Calculated properties

- SnSi2O6 in C222: r2SCAN+SOC volume of the unit cell (Z = 2) 290.1 Å³
- AuCu2Sn in Ama2: PET-OMAD-S (machine-learned potential) volume of the unit cell 250.6 Å³, number of atoms in the cell 16